With r2SCAN, we obtain for tetragonal BaIn [I4/mmm, #139] a nearest neighbours (In–In) of 3.11 Å, a nearest neighbours (Ba–Ba) of 3.53 Å and a nearest neighbours (Ba–In) of 3.65 Å.

Calculations on tetragonal Ti3Cu2Zn [P4/mmm, #123] with r2SCAN yield a nearest neighbours (Ti–Cu) of 2.63 Å and a nearest neighbours (Ti–Zn) of 2.74 Å.